Simulation summary

- Fr3La(PO4)2 (space group P-3m1): r2SCAN r²SCAN bandgap excluding SOC 4.98 eV
- CsLuMgSe3 (space group Cmcm): r2SCAN r²SCAN bandgap excluding SOC 2.88 eV